First-principles data

Compound & Symmetry & Functional & Absorption length at 30.4 nm (TDDFT) [nm] & Absorption length at 58.4 nm (TDDFT) [nm] & Reflectivity at 30.4 nm (TDDFT) [%] & Reflectivity at 58.4 nm (TDDFT) [%] \\
\hline
Cs2SiSe4 & No. 12 & r2SCAN & 172.0 & 16.6 & 0.21 & 7.2 \\